Computed values

chromium thiobromide (space group I41md) by DFT (PBE) => cell volume V 528.2 Å³, number of atoms in the cell 24, volume per atom 22.01 Å³
Mn3Co2Ni (space group P4/mmm) by PET-OMat-S (machine-learned potential) => unit-cell volume 71.45 Å³, number of atoms in the cell 6
KNa2Ag2Cl5 (space group I4/mmm) by r2SCAN meta-GGA => volume of the conventional unit cell (Z = 2) 467.2 Å³
Sc2RhSb (space group Cmcm) by r2SCAN meta-GGA => unit cell volume (16 atoms) 341.0 Å³
HgZn4S2Te3 (space group Cm) by Stillinger-Weber (force field) => unit cell volume 515.0 Å³, number of formula units Z 2
Cu2SiSe2S (space group Cmc21) by r2SCAN meta-GGA => conventional cell volume 467.5 Å³, number of atoms in the cell 24
SnSi2O6 (space group C2) by rigid-ion Morse (force field) => conventional cell volume (18 atoms) 266.9 Å³
SrPo6Te2 (space group P4/nmm) by r2SCAN meta-GGA => volume of the unit cell (Z = 2) 668.9 Å³